DFT results

According to r2SCAN meta-GGA, KCo2Cr3S8 in C2/m has a mean electron mass of 3.60 m_e.
According to r2SCAN meta-GGA, BeGeAsP (011) in I212121 (top layer half a layer of As, then Be, from the bulk band edges) has a surface electron affinity of 3.8 eV.